Calculated properties

Crystal  Symmetry  Theory  Result
monoclinic Mg₃TiSe₅  P2₁/m  r²SCAN+rVV10  unit-cell volume 1533 Å³; number of formula units Z 8
monoclinic ZrSSe  Cm  GFN1-xTB (tight binding)  unit-cell volume 607.7 Å³; number of formula units Z 8
CsNaPb2Br6  P4/mmm  GGA-PBEsol  unit-cell volume 402.3 Å³; number of formula units Z 1
orthorhombic CuSb  Cmcm  r²SCAN  unit-cell volume (Z = 4) 167.9 Å³; volume per atom 20.99 Å³